First-principles data

r2SCAN shifted to the HSE06 gap predicts that monoammonium phosphate (space group I-42d) has an optical absorption edge at 1 μm⁻¹ (direct transitions only) of 8.36 eV, a computed blueshift of the absorption onset from the bandgap of 0.94 eV, an optical absorption edge at 10 μm⁻¹ (direct transitions only) of 9.06 eV, a linear absorption coefficient (direct transitions, 589 nm) of 0.00 per μm and a maximum theoretical PV efficiency for a 0.5-micrometer-thick absorber (direct absorption only) of 0.0 %.
r2SCAN+U shifted to the HSE06 gap predicts that YBiFe6B8O24 (space group P2) has an optical absorption edge at 1 μm⁻¹ (direct transitions only) of 3.67 eV, a computed blueshift of the absorption onset from the bandgap of 0.13 eV, an optical absorption edge at 10 μm⁻¹ (direct transitions only) of 4.02 eV, a linear absorption coefficient (direct transitions, 589 nm) of 0.00 per μm and a maximum theoretical PV efficiency for a 0.5-micrometer-thick absorber (direct absorption only) of 0.7 %.
r2SCAN+U shifted to the HSE06 gap gives CoSrLi2O4 (space group I-42m) an optical absorption edge at 1 μm⁻¹ (direct transitions only) of 3.02 eV, a computed blueshift of the absorption onset from the bandgap of 0.13 eV, an optical absorption edge at 10 μm⁻¹ (direct transitions only) of 3.32 eV, a linear absorption coefficient (direct transitions, 589 nm) of 0.00 per μm and a maximum theoretical PV efficiency for a 0.5-micrometer-thick absorber (direct absorption only) of 4.2 %.
r2SCAN+rVV10 shifted to the HSE06 gap gives C14H14BrNO4 (space group P21) an optical absorption edge at 1 μm⁻¹ (direct transitions only) of 3.49 eV, a computed blueshift of the absorption onset from the bandgap of 0.04 eV, an optical absorption edge at 10 μm⁻¹ (direct transitions only) of 5.04 eV, a linear absorption coefficient (direct transitions, 589 nm) of 0.00 per μm and a maximum theoretical PV efficiency for a 0.5-micrometer-thick absorber (direct absorption only) of 0.5 %.
r2SCAN shifted to the HSE06 gap predicts that SrSiS3 (space group C2/m) has an optical absorption edge at 1 μm⁻¹ (direct transitions only) of 4.09 eV, a computed blueshift of the absorption onset from the bandgap of 0.46 eV, an optical absorption edge at 10 μm⁻¹ (direct transitions only) of 4.60 eV, a linear absorption coefficient (direct transitions, 589 nm) of 0.00 per μm and a maximum theoretical PV efficiency for a 0.5-micrometer-thick absorber (direct absorption only) of 0.0 %.
r2SCAN+rVV10 shifted to the HSE06 gap predicts that Ag(C6H4N2)2(NO3) (space group C2) has an optical absorption edge at 1 μm⁻¹ (direct transitions only) of 3.79 eV, a computed blueshift of the absorption onset from the bandgap of 0.67 eV, an optical absorption edge at 10 μm⁻¹ (direct transitions only) of 5.15 eV, a linear absorption coefficient (direct transitions, 589 nm) of 0.00 per μm and a maximum theoretical PV efficiency for a 0.5-micrometer-thick absorber (direct absorption only) of 1.2 %.
r2SCAN+rVV10 shifted to the HSE06 gap predicts that potassium iododichloride (space group P21/c) has an optical absorption edge at 1 μm⁻¹ (direct transitions only) of 3.53 eV, a computed blueshift of the absorption onset from the bandgap of 0.07 eV, an optical absorption edge at 10 μm⁻¹ (direct transitions only) of 3.83 eV, a linear absorption coefficient (direct transitions, 589 nm) of 0.00 per μm and a maximum theoretical PV efficiency for a 0.5-micrometer-thick absorber (direct absorption only) of 1.1 %.
r2SCAN shifted to the HSE06 gap gives LuCa2SbO6 (space group C2/m) an optical absorption edge at 1 μm⁻¹ (direct transitions only) of 5.73 eV, a computed blueshift of the absorption onset from the bandgap of 0.19 eV, an optical absorption edge at 10 μm⁻¹ (direct transitions only) of 6.31 eV, a linear absorption coefficient (direct transitions, 589 nm) of 0.00 per μm and a maximum theoretical PV efficiency for a 0.5-micrometer-thick absorber (direct absorption only) of 0.0 %.
r2SCAN+U+rVV10 shifted to the HSE06 gap gives FeCa3Cl8 (space group C222) an optical absorption edge at 1 μm⁻¹ (direct transitions only) of 5.46 eV, a computed blueshift of the absorption onset from the bandgap of 1.48 eV, an optical absorption edge at 10 μm⁻¹ (direct transitions only) of 6.05 eV, a linear absorption coefficient (direct transitions, 589 nm) of 0.00 per μm and a maximum theoretical PV efficiency for a 0.5-micrometer-thick absorber (direct absorption only) of 0.0 %.
r2SCAN+rVV10 shifted to the HSE06 gap gives YTl2KBr6 (space group R3) an optical absorption edge at 1 μm⁻¹ (direct transitions only) of 4.93 eV, a computed blueshift of the absorption onset from the bandgap of 0.04 eV, an optical absorption edge at 10 μm⁻¹ (direct transitions only) of 5.03 eV, a linear absorption coefficient (direct transitions, 589 nm) of 0.00 per μm and a maximum theoretical PV efficiency for a 0.5-micrometer-thick absorber (direct absorption only) of 0.0 %.
r2SCAN+rVV10 shifted to the HSE06 gap predicts that C7H8MnN4O3 (space group P-1) has an optical absorption edge at 1 μm⁻¹ (direct transitions only) of 3.33 eV, a computed blueshift of the absorption onset from the bandgap of 0.09 eV, an optical absorption edge at 10 μm⁻¹ (direct transitions only) of 3.67 eV, a linear absorption coefficient (direct transitions, 589 nm) of 0.00 per μm and a maximum theoretical PV efficiency for a 0.5-micrometer-thick absorber (direct absorption only) of 2.1 %.
r2SCAN shifted to the HSE06 gap + SOC gives BiBrCl2 (space group Cm) an optical absorption edge at 1 μm⁻¹ (direct transitions only) of 2.98 eV, a computed blueshift of the absorption onset from the bandgap of 0.10 eV, an optical absorption edge at 10 μm⁻¹ (direct transitions only) of 3.25 eV, a linear absorption coefficient (direct transitions, 589 nm) of 0.00 per μm and a maximum theoretical PV efficiency for a 0.5-micrometer-thick absorber (direct absorption only) of 4.6 %.
r2SCAN shifted to the HSE06 gap gives RbTlSe2O8 (space group R-3) an optical absorption edge at 1 μm⁻¹ (direct transitions only) of 4.38 eV, a computed blueshift of the absorption onset from the bandgap of 0.57 eV, an optical absorption edge at 10 μm⁻¹ (direct transitions only) of 4.88 eV, a linear absorption coefficient (direct transitions, 589 nm) of 0.00 per μm and a maximum theoretical PV efficiency for a 0.5-micrometer-thick absorber (direct absorption only) of 0.0 %.
r2SCAN+U shifted to the HSE06 gap gives PtCoPr2O6 (space group P21/c) (remark: 4f levels left out) an optical absorption edge at 1 μm⁻¹ (direct transitions only) of 3.64 eV, a computed blueshift of the absorption onset from the bandgap of 0.35 eV, an optical absorption edge at 10 μm⁻¹ (direct transitions only) of 3.84 eV, a linear absorption coefficient (direct transitions, 589 nm) of 0.00 per μm and a maximum theoretical PV efficiency for a 0.5-micrometer-thick absorber (direct absorption only) of 0.8 %.
r2SCAN shifted to the HSE06 gap gives barium ethanedioate (space group P-1) an optical absorption edge at 1 μm⁻¹ (direct transitions only) of 5.28 eV, a computed blueshift of the absorption onset from the bandgap of 0.40 eV, an optical absorption edge at 10 μm⁻¹ (direct transitions only) of 6.42 eV, a linear absorption coefficient (direct transitions, 589 nm) of 0.00 per μm and a maximum theoretical PV efficiency for a 0.5-micrometer-thick absorber (direct absorption only) of 0.0 %.
r2SCAN shifted to the HSE06 gap gives V2Ca4O9 (space group P-3c1) an optical absorption edge at 1 μm⁻¹ (direct transitions only) of 3.69 eV, a computed blueshift of the absorption onset from the bandgap of 0.04 eV, an optical absorption edge at 10 μm⁻¹ (direct transitions only) of 3.91 eV, a linear absorption coefficient (direct transitions, 589 nm) of 0.00 per μm and a maximum theoretical PV efficiency for a 0.5-micrometer-thick absorber (direct absorption only) of 0.5 %.